First-principles data

crystal & space group & method & remark & result \\
\hline
amorphous aluminum zirconium titanium oxide (Al$_{0.56}$Zr$_{0.39}$Ti$_{0.05}$O$_{1.72}$) & - & r²SCAN+rVV10 & a learned potential made the glass & density 4.244 g/cm³; Young's modulus 135 GPa; mean coordination of the cations 5.38; mean bond length 1.967 Å; formation energy -3.39 eV/atom \\
AgMnIn$_2$Se$_4$ & #42 & r²SCAN+rVV10 & - & elastic constant (C44) 17.5 GPa; elastic constant (C55) 16.0 GPa; elastic constant (C66) 9.8 GPa \\